crystal  symmetry  system  method  remark  result  observed
B6La  Pm-3m  -  r²SCAN  -  lattice parameter along the a axis 4.152 Å  a = 4.145 Å
Ag2S2SnTe  Imm2  -  r²SCAN+SOC  The undoped crystal's own electrons and holes change the coefficient by 10 μV/K or more up to 10¹⁹ per cm³ at 600 K and up to 10¹⁹ at 900 K, and the second set's often at heavier doping and lower temperature too. Those values, of which some even have their sign reversed, hang on the gap, and on giving electrons and holes the same relaxation time. r2SCAN usually makes a gap too narrow. HSE06 gives these bands a gap of 0.94 eV  intrinsic Seebeck coefficient at room temperature with DOS scattering -621 uV/K; intrinsic Seebeck coefficient at 600 K with DOS scattering -300 uV/K; intrinsic Seebeck coefficient at 900 K with DOS scattering -197 uV/K  -
SrMgSn  Pnma  (100) surface, 4.0 Å film  LDA  -  work function φ 3.34 eV  -
Ga3MgPt4Sr2  P-4m2  -  r²SCAN  -  DOS at the Fermi level 0.44 per eV per atom  -
ISeTb  Pmmn  -  r²SCAN+rVV10  -  electron effective mass m* 0.82 m_0  -
Co3NbO8  P1  -  HSE06  -  largest sphere-integrated Co moment magnitude 1.06 Bohr magnetons  -
HfO8Pb3  P2  -  r²SCAN+rVV10  -  crystallographic density D_x 9.77 g cm⁻³; formation energy with respect to competing phases 22 meV/atom; E_coh per atom 4.95 eV/atom  -
olivine-type GeMg2Se4  -  germanium on the selenium site, site 8d at 0.17 0.52 0.25, in the growth that favours it most  r²SCAN with HSE06 band edges  -  defect formation energy E^f for a mid-gap Fermi level 2.74 eV  -